With r²SCAN, we obtain for Ca2AgGa7 (P-4m2) an ε2^inter(3 eV) of 19 and an ε2^inter(5 eV) of 6.0.
Calculations on Mg5Pd4Sn (P4/mmm) with r²SCAN yield an ε2^inter(0.5 eV) of 89, an ε2^inter(0.75 eV) of 49, an ε2^inter(1 eV) of 48, an ε2^inter(1.25 eV) of 28, an ε2^inter(1.5 eV) of 16 and an ε2^inter(2 eV) of 11.
With r²SCAN, we obtain for SrCa2Mg2In2 (R-3m) an ε2^inter(3 eV) of 10 and an ε2^inter(5 eV) of 3.3.
Calculations on BaSrMgAl (F-43m) with r²SCAN yield an ε2^inter(0.5 eV) of 26, an ε2^inter(0.75 eV) of 40, an ε2^inter(1 eV) of 19, an ε2^inter(1.25 eV) of 18, an ε2^inter(1.5 eV) of 18 and an ε2^inter(2 eV) of 20.
Calculations on YCu2Al (P63/mmc) with r²SCAN yield an ε2^inter(0.5 eV) of 51, an ε2^inter(0.75 eV) of 29, an ε2^inter(1 eV) of 25, an ε2^inter(1.25 eV) of 17, an ε2^inter(1.5 eV) of 11 and an ε2^inter(2 eV) of 15.
With r²SCAN, we obtain for CaGa6 (P4/mmm) an ε2^inter(3 eV) of 23 and an ε2^inter(5 eV) of 5.5.
Calculations on TiP-type ZrAs (P63/mmc) with r²SCAN yield an ε2^inter(0.5 eV) of 49, an ε2^inter(0.75 eV) of 40, an ε2^inter(1 eV) of 34, an ε2^inter(1.25 eV) of 31, an ε2^inter(1.5 eV) of 27 and an ε2^inter(2 eV) of 15.
With r²SCAN, we obtain for Mg2Pt4In3 (Cmce) an ε2^inter(0.5 eV) of 111, an ε2^inter(0.75 eV) of 65, an ε2^inter(1 eV) of 42, an ε2^inter(1.25 eV) of 25, an ε2^inter(1.5 eV) of 20 and an ε2^inter(2 eV) of 14.
Calculations on Ba3Mg4Ag2 (C2/m) with r²SCAN yield an ε2^inter(3 eV) of 5.6 and an ε2^inter(5 eV) of 2.3.
Calculations on Ni5AlSi (P4/mmm) with r²SCAN yield an ε2^inter(0.5 eV) of 56, an ε2^inter(0.75 eV) of 37, an ε2^inter(1 eV) of 51, an ε2^inter(1.25 eV) of 49, an ε2^inter(1.5 eV) of 43 and an ε2^inter(2 eV) of 19.
Calculations on Y8As4PSe3 (R-3m) with r²SCAN yield an ε2^inter(0.5 eV) of 1.8, an ε2^inter(0.75 eV) of 0.65, an ε2^inter(1 eV) of 0.57, an ε2^inter(1.25 eV) of 0.51, an ε2^inter(1.5 eV) of 0.42 and an ε2^inter(2 eV) of 3.0.
Calculations on LiSmSn (P63mc) with r²SCAN yield an ε2^inter(0.5 eV) of 14, an ε2^inter(0.75 eV) of 16, an ε2^inter(1 eV) of 18, an ε2^inter(1.25 eV) of 17, an ε2^inter(1.5 eV) of 19 and an ε2^inter(2 eV) of 19.